Calculated properties

calcium pyrotantalate in C2/m, Ta-on-Ca antisite (Ta_Ca)
functional: r2SCAN with HSE06 band edges
unpaired electron number in the q = +3 state: 0.00
unpaired electron number in the q = +2 state: 1
unpaired electron number in the q = +1 state: 2
unpaired electron number in the q = 0 state: 1
unpaired electron number in the q = -1 state: 0.00